DFT results

[DFT-r2SCAN] Y2BC2 (I4/mmm): permittivity at 633 nm (ε1) = 3.0, permittivity at 633 nm (ε2) = 8.5
[r2SCAN+DMFT at 600 K with a fixed double counting, paramagnetic] Ti4Fe3Zn5 (P-6m2), double counting: fixed, bands: r2scan, kelvin: 600: paramagnet's gap by DMFT = 0.0 eV
[vdW-DF3-opt2] orthorhombic ordered ZrBr₂.₅Cl₀.₅ (Amm2): formation energy = -1.73 eV/atom
[DFT-r2SCAN] orthorhombic NbZn₁₆ (Cmcm): field gradient Vzz (Nb) = -0.84 ×10²¹ V/m², field gradient's asymmetry (Nb) = 0.38, quadrupole coupling size (Nb) = 6.50 MHz, highest NQR line (Nb) = 1.07 MHz
[DFT-r2SCAN] tetragonal In₄GeSb₂Te (I-42m): formation energy = -0.25 eV/atom
[DFT-r2SCAN] trigonal PbHgCdF₆ (P-31c): energy above hull = 65 meV/atom, cohesive energy = 3.23 eV/atom, density = 6.82 g/cm³, formation energy with spin-orbit coupling = -2.110 eV/atom
[DFT-r2SCAN] tetragonal Ag₅(PO₄)Se (P4/nmm): electron effective mass = 0.31 m_e
[DFT-r2SCAN] hexagonal Nd₃NiGaS₇ (P6₃), at a temperature of 600 K: lattice thermal conductivity within one 100 nm grain (a) = 0.68 W/(m K), lattice thermal conductivity within one 100 nm grain (b) = 0.68 W/(m K), lattice thermal conductivity within one 100 nm grain (c) = 1.1 W/(m K)
[DFT-r2SCAN] tetragonal Pd₂TaGa (P4/mmm): interband ε2 (3 eV) = 11, interband ε2 (5 eV) = 11
[r2SCAN with spin–orbit coupling] tetragonal Ag₆SiO₄(SO₄) (I4₁/amd), p-type conduction (remark: The undoped crystal's own electrons and holes change the coefficient by 10 μV/K or more up to 10¹⁹ per cm³ at 300 K, up to 10²⁰ at 600 K and up to 10²⁰ at 900 K, and the second set's often at heavier doping and lower temperature too. Those values, of which some even have their sign reversed, hang on the gap, and on giving electrons and holes the same relaxation time. r2SCAN usually makes a gap too narrow. HSE06 gives these bands a gap of 0.90 eV): Seebeck coefficient at 300 K (doping 1e+18 per cm³) = -50 μV/K, Seebeck coefficient at 300 K (doping 1e+19 per cm³) = 179 μV/K, Seebeck coefficient at 300 K (doping 1e+20 per cm³) = 150 μV/K, Seebeck coefficient at 300 K (doping 1e+21 per cm³) = 28 μV/K
[r2SCAN+U] MgFeSiO₄ olivine, at a temperature of 600 K: lattice thermal conductivity within one 100 nm grain (a) = 2.0 W/(m K), lattice thermal conductivity within one 100 nm grain (b) = 3.3 W/(m K), lattice thermal conductivity within one 100 nm grain (c) = 3.4 W/(m K)
[DFT-r2SCAN] trigonal Ti₃₀N₃₁ (P3m1): shear modulus = 197 GPa, Young's modulus = 483 GPa
[DFT-HSE06] LaAgMgFeO6 (Pc): calculated least direct gap = 1.37 eV
[DFT-r2SCAN] monoclinic AgAlSi₂O₆ (C2/c), Si 2p core electrons, reference: silicon, in space group 227: binding energy from the valence band top = 101.07 eV, binding energy shift = 2.28 eV, initial state part of the shift = -0.20 eV, screening part of the shift = 2.49 eV
[r2SCAN+rVV10] trigonal CuTaNbS₄ (P3m1): exfoliation energy = 24.7 meV/Å², exfoliation energy = 34 meV/atom, exfoliation energy from a better stacking = 26.4 meV/Å², layer states at Fermi level = 0.31 per eV per atom, layer step in vacuum level = 0.23 eV
[r2SCAN+rVV10] orthorhombic ordered SnSe₀.₅S₀.₅ (Pmn2₁): electron mass within layers = 0.19 m_e, electron density of states mass = 0.43 m_e, effective density of conduction states at 300 K = 7.2e+18 per cm³, distance to the next conduction band = 0.65 eV, hole mass = 0.39 m_e, hole mass within layers = 0.26 m_e